crystal	space group	case	theory	remark	result
MgCd3Se4 (magnesium cadmium selenide)	P-43m, #215	-	r²SCAN+rVV10	-	C_V at 50 K 80.8 J/(mol K); C_V at 100 K 140.0 J/(mol K); C_V at 200 K 179.2 J/(mol K); C_V at 298 K 189.6 J/(mol K); C_V at 600 K 196.8 J/(mol K); C_V at 1000 K 198.4 J/(mol K)
La2AgSi	P21/m	-	r2SCAN meta-GGA	-	distance to the convex hull 53 meV per atom; cohesive energy 4.36 eV per atom; total DOS at the Fermi energy 0.60 per eV per atom; γ_band 5.68 mJ/(mol K²); crystallographic density D_x 6.17 g cm⁻³
TiSi (titanium silicide)	Cmcm, #63	-	PBEsol+DMFT	-	Sommerfeld parameter γ 1.888 mJ/(mol K²)
Ba-Mn-Sn compound BaMn2Sn2	I4/mmm, #139	-	r2SCAN meta-GGA	-	S_vib(50 K) 32.0 J/(mol K); S_vib(100 K) 86.0 J/(mol K); S_vib(200 K) 160.5 J/(mol K); S_vib(298 K) 208.0 J/(mol K); S_vib(600 K) 294.0 J/(mol K); S_vib(1000 K) 357.0 J/(mol K)
V-Mo-Pt-Ni compound VMoPtNi	Pmmm, #47	-	PBEsol+DMFT	-	Sommerfeld parameter γ 11.028 mJ/(mol K²)
W3Al8	-	(100) film, about 13 Å thick ({320} on the underlying tetragonal axes), with Co for the outermost Al	PBEsol+DMFT	-	Sommerfeld parameter γ 28.68 mJ/(mol K²)
Sc-Pd-Au compound Sc3Pd2Au	P4/mmm, #123	-	PBEsol+DMFT	-	Sommerfeld parameter γ 10.254 mJ/(mol K²)
Ca2RhCuGa	Imm2	-	r2SCAN meta-GGA	-	distance to the convex hull 7 meV per atom; cohesive energy 3.76 eV per atom; total DOS at the Fermi energy 0.46 per eV per atom; γ_band 5.45 mJ/(mol K²); crystallographic density D_x 5.12 g cm⁻³
SrAuF4	I4/mcm	-	r2SCAN meta-GGA	-	C_V at 50 K 37.8 J/(mol K); C_V at 100 K 81.0 J/(mol K); C_V at 200 K 120.6 J/(mol K); C_V at 298 K 135.0 J/(mol K); C_V at 600 K 145.8 J/(mol K); C_V at 1000 K 148.2 J/(mol K)
amorphous Hf0.53Al0.47O1.284N0.321	-	-	r²SCAN+rVV10	a learned potential made the glass	phonon contribution to the entropy at room temperature 2.07 k_B per atom; ZPE 77.7 meV per atom
Y4O4S3	Amm2, #38	-	r2SCAN meta-GGA	-	S_vib(50 K) 15 J/(mol K); S_vib(100 K) 64 J/(mol K); S_vib(200 K) 168 J/(mol K); S_vib(298 K) 254 J/(mol K); S_vib(600 K) 428 J/(mol K); S_vib(1000 K) 563 J/(mol K)
β-NaHSO4	-	-	r2SCAN meta-GGA	-	C_V at 50 K 25.9 J/(mol K); C_V at 100 K 53.9 J/(mol K); C_V at 200 K 84.7 J/(mol K); C_V at 298 K 105.7 J/(mol K); C_V at 600 K 140.0 J/(mol K); C_V at 1000 K 156.8 J/(mol K)